[r2SCAN+U] NiCr3Ru4(BO3)8 (#148): cell volume V (hexagonal axes) = 1079 Å³, number of formula units Z = 3
[DFT (r2SCAN)] HfSn3O8 (P422): cell volume V = 133.4 Å³, number of atoms in the cell = 12